Calculated properties

Compound & Space group & Case & Method & Remark & net magnetic moment of the simulation cell (spin only) [Bohr magnetons] & Largest single-site spin moment (m$_{max}$) [Bohr magnetons] \\
\hline
LiScS$_{2}$ & P3m1 & N substituting for S (N$_\text{S}$) (site 6 of 6), substituted fraction x = 1/18 & GGA-PBE & doubtful: the moment doesn't fit the electron count, so bands are partly filled on this k-mesh & 0.751 & 0.131 \\
LiAuO2 & C2/c & Co substituting for Au, 12.5% Co & GGA-PBEsol & - & 2 & 1.503 \\
α-ScHO$_{2}$ & - & neutral Sc vacancy (V$_\text{Sc}$), simulation box of 32 atoms & GGA-PBE & - & 3 & 0.236 \\
SbBN$_{2}$ & P-3m1 & neutral Sb vacancy (V$_\text{Sb}$), simulation box of 32 atoms & LDA & doubtful: the moment doesn't fit the electron count, so bands are partly filled on this k-mesh & 2.875 & 0.930 \\
InGa$_{3}$Te$_{2}$Se$_{2}$ & P3m1 & As substituting for Se (As$_\text{Se}$) (site 1 of 2), 12.5% As doping & LDA & doubtful & 0.172 & 0.010 \\
GeSiN$_{2}$O & P2$_{1}$ & neutral N vacancy (V$_\text{N}$) (next to 1 Ge and 2 Si), simulation box of 30 atoms & GGA-PBE & - & 1 & 0.359 \\
W$_{2}$MoS$_{3}$Se$_{3}$ & - & P substituting for S (P$_\text{S}$) (site 2 of 3) in a sheet, substituted fraction x = 1/9 & GGA-PBEsol & doubtful: the moment doesn't fit the electron count, so bands are partly filled on this k-mesh & 0.556 & 0.078 \\
GeBiSbSe4 & - & Mg substituting for Sb in a sheet, 1 in 4 & GGA-PBE & doubtful & 0.333 & 0.034 \\